1. Nb$_6$PtAu in Pm$\bar{3}$: GGA-PBE conventional cell volume 141.2 Å³, number of atoms in the cell 8
2. LiInP in P$\bar{3}$m1: r²SCAN conventional cell volume (Z = 2) 125.6 Å³
3. NbW$_3$TiC$_5$ in P3m1: GGA-PBEsol conventional cell volume (10 atoms) 105.1 Å³, volume per atom 10.51 Å³
4. Cu2Al3 in P-3m1: PET-MAD-S 1.6 (machine-learned potential) conventional cell volume (5 atoms) 72.96 Å³
5. Na2YPuO6 in R3: r²SCAN conventional cell volume (hexagonal axes) 413.1 Å³, number of formula units Z 3, volume per atom 13.77 Å³
6. Ca$_2$SiO$_4$ in Imma: r²SCAN conventional cell volume 697.8 Å³, number of atoms in the cell 56
7. Cd$_4$SSe$_2$Te in P3m1: r²SCAN conventional cell volume 235.7 Å³, number of atoms in the cell 8, volume per atom 29.46 Å³
8. NbMoSnC in P-3m1: r²SCAN conventional cell volume 122.4 Å³, number of formula units Z 2
9. ZrTiAg$_8$ in C2/m: MS-B86bl conventional cell volume (20 atoms) 349.7 Å³, volume per atom 17.48 Å³
10. WRu5Si4 in P4/mmm: r²SCAN conventional cell volume (Z = 1) 127.8 Å³, volume per atom 12.78 Å³
11. La$_4$PtO$_8$ in C2/m: r²SCAN+U+rVV10 conventional cell volume 383.0 Å³, number of formula units Z 2
12. Nb₂WCN₂ in Amm2: SOGGA conventional cell volume (Z = 2) 126.3 Å³
13. Zr$_3$Co$_2$Ga$_3$ in P$\bar{6}$2m: r²SCAN conventional cell volume 133.0 Å³, number of formula units Z 1, volume per atom 16.62 Å³
14. SiGe3 in C2/m: PET-OMat-S (machine-learned potential) conventional cell volume 366.2 Å³, number of atoms in the cell 16, volume per atom 22.89 Å³
15. Li$_2$BaPH in Cmcm: GGA-PBEsol conventional cell volume 341.6 Å³, number of formula units Z 4
16. MgAg$_2$Al$_2$ in C2/m: SCAN+rVV10 conventional cell volume (10 atoms) 170.4 Å³
17. HfZrSi2 in Pmc21: PET-MAD-S 1.6 (machine-learned potential) conventional cell volume (8 atoms) 138.5 Å³, volume per atom 17.31 Å³
18. Ba2ZrSnO6 in P4/mmm: rigid-ion Morse (force field) conventional cell volume 144.3 Å³, number of formula units Z 1, volume per atom 14.43 Å³
19. Cu$_{32}$Cd$_{15}$CrO$_{64}$ in C2: r²SCAN+U conventional cell volume 2370 Å³, number of formula units Z 2
20. SrCaGe2Se4 in P2/m: PET-OMat-S (machine-learned potential) conventional cell volume 209.3 Å³, number of formula units Z 1
21. CsBe$_4$P$_3$ in P4/mmm: LAK conventional cell volume 138.8 Å³, number of formula units Z 1, volume per atom 17.34 Å³
22. Hf$_3$NbCN$_2$ in I4mm: MACE-MPA-0 (machine-learned potential) conventional cell volume (Z = 2) 184.5 Å³
23. fcc Al: GGA-PBE conventional cell volume 66.10 Å³, number of atoms in the cell 4
24. chalcopyrite AgInS$_2$: rVV10 conventional cell volume (16 atoms) 406.9 Å³, volume per atom 25.43 Å³